compound, symmetry, method, frequency of the softest optical mode at the Brillouin-zone center [cm-1], ω_max(Γ) with LO–TO splitting [cm-1], "minimum principal static dielectric constant εs,min"
YSBr, Pmmn, r²SCAN+rVV10, 50, 366, 5.38